{"formula": "YAuH2", "sg": "Cmcm, No. 63", "xc": "DFT (r2SCAN)", "cell volume [Å³]": 213.1, "number of formula units Z": 4}
{"formula": "LaRhCuZn", "sg": "R3m", "xc": "DFT (r2SCAN)", "cell volume (hexagonal axes) [Å³]": 234.6, "number of formula units Z": 3, "volume per atom [Å³]": 19.55}
{"formula": "SrPdSb2O6", "sg": "R3, No. 146", "xc": "MACE-MPA-0 (machine-learned potential)", "cell volume (hexagonal axes) [Å³]": 482.3, "number of atoms in the cell": 30}
{"formula": "Pb2SnTiO6", "sg": "Fm-3m, No. 225", "xc": "MACE-MPA-0 (machine-learned potential)", "cell volume [Å³]": 530.6, "number of formula units Z": 4}
{"formula": "WFe2B4", "sg": "Immm", "xc": "PET-OMat-S (machine-learned potential)", "cell volume (Z = 2) [Å³]": 116.4, "volume per atom [Å³]": 8.316}
{"formula": "LaAuGaAl2", "sg": "Imm2", "xc": "DFT (r2SCAN)", "cell volume [Å³]": 207.1, "number of formula units Z": 2}
{"formula": "ordered Hf0.5Ti0.5Rh3", "sg": "P4/mmm, No. 123", "xc": "PET-MAD-S 1.6 (machine-learned potential)", "cell volume [Å³]": 116.2, "number of atoms in the cell": 8}
{"formula": "SrLa3Sb3", "sg": "P213, No. 198", "xc": "r2SCAN+rVV10", "cell volume (28 atoms) [Å³]": 928.5, "volume per atom [Å³]": 33.16}
{"formula": "wolframite-type zinc tungstate", "xc": "r2SCAN+D4", "cell volume (Z = 2) [Å³]": 130.4, "volume per atom [Å³]": 10.87}
{"formula": "Pb4MgTi2WO12", "sg": "I4/mmm", "xc": "DFT (r2SCAN)", "cell volume (40 atoms) [Å³]": 499.2}
{"formula": "KYTi2O6", "sg": "Pmc21", "xc": "r2SCAN+U", "cell volume (20 atoms) [Å³]": 231.6, "volume per atom [Å³]": 11.58}
{"formula": "Li2LaIrH8", "sg": "P-3, No. 147", "xc": "DFT (r2SCAN)", "cell volume [Å³]": 112.7, "number of formula units Z": 1}
{"formula": "La3Hf4N3", "sg": "P-3, No. 147", "xc": "DFT (r2SCAN)", "cell volume [Å³]": 869.2, "number of formula units Z": 4}
{"formula": "PdPtSi", "sg": "P63mc, No. 186", "xc": "PET-OMat-S (machine-learned potential)", "cell volume (Z = 2) [Å³]": 91.77}
{"formula": "ordered Cs0.5K0.5SbO2", "sg": "C2, No. 5", "xc": "SevenNet-0 (machine-learned potential)", "cell volume [Å³]": 374.8, "number of atoms in the cell": 16}
{"formula": "HfZr2NbTe8", "sg": "P2/m, No. 10", "xc": "rVV10", "cell volume [Å³]": 363.8, "number of atoms in the cell": 12}
{"formula": "Ni4GeSi3", "sg": "Pm, No. 6", "xc": "DFT-PBEsol", "cell volume [Å³]": 97.11, "number of formula units Z": 1}
{"formula": "RbPb2MoF8", "sg": "P2/m, No. 10", "xc": "r2SCAN+U", "cell volume (12 atoms) [Å³]": 202.2}
{"formula": "CsAg3Cu4Al8Te16", "sg": "I-4, No. 82", "xc": "DFT (r2SCAN)", "cell volume [Å³]": 1946, "number of formula units Z": 2}
{"formula": "Si4C3Ge", "sg": "I-42m, No. 121", "xc": "vdW-DF-cx", "cell volume (Z = 2) [Å³]": 205.5, "volume per atom [Å³]": 12.84}
{"formula": "Mg2FeIr5B2", "sg": "P4/mbm", "xc": "DFT (r2SCAN)", "cell volume (Z = 2) [Å³]": 256.6}
{"formula": "InAlAsSb", "sg": "Pmn21, No. 31", "xc": "PET-MAD-S 1.6+D3(BJ) (machine-learned potential)", "cell volume [Å³]": 227.2, "number of formula units Z": 2}
{"formula": "Tl2CuHgCl6", "sg": "C2/m, No. 12", "xc": "r2SCAN+rVV10", "cell volume (20 atoms) [Å³]": 525.6}
{"formula": "Mn2TlSbTe", "sg": "I4mm, No. 107", "xc": "hybrid DFT (HSE06)", "cell volume [Å³]": 304.8, "number of atoms in the cell": 10, "volume per atom [Å³]": 30.48}
{"formula": "Hf3TiCN3", "sg": "P4/mmm, No. 123", "xc": "DFT-PBEsol", "cell volume [Å³]": 89.07, "number of atoms in the cell": 8}
{"formula": "AlIn2GaSe2S2", "sg": "Cm, No. 8", "xc": "PET-MAD-S 1.6+D3(BJ) (machine-learned potential)", "cell volume [Å³]": 391.4, "number of formula units Z": 2}
{"formula": "GeTe2", "sg": "P3m1", "xc": "r2SCAN+D4", "cell volume (9 atoms) [Å³]": 267.7}
{"formula": "GeSi5", "sg": "I-4m2, No. 119", "xc": "PET-OMAD-S (machine-learned potential)", "cell volume [Å³]": 244.9, "number of atoms in the cell": 12, "volume per atom [Å³]": 20.41}
{"formula": "Cs2Ce2HfSe6", "sg": "C2/m", "xc": "r2SCAN+rVV10", "cell volume (22 atoms) [Å³]": 770.9, "volume per atom [Å³]": 35.04}
{"formula": "Ge2N2O", "sg": "Cmc21, No. 36", "xc": "DFT-PBEsol", "cell volume [Å³]": 277.0, "number of formula units Z": 4, "volume per atom [Å³]": 13.85}
{"formula": "MnIr4Al5", "sg": "P4/mmm, No. 123", "xc": "DFT-PBEsol", "cell volume (10 atoms) [Å³]": 131.2}
{"formula": "AgCuSn2", "sg": "P-3m1", "xc": "PET-OMat-S (machine-learned potential)", "cell volume [Å³]": 87.03, "number of atoms in the cell": 4}